{"compound": "GaTaO4", "space_group": "Cmmm", "method": "HSE06", "longest distance from O to its first shell of neighbours [Å]": 2.059}